Calculated properties

- cubic Ta3SiGe4 (P-43m): r2SCAN (remark: doubtful: the cell and its end members may not have kept one structure) energy of mixing from SiGe and TaGe in the F-43m structure 110.8 meV/atom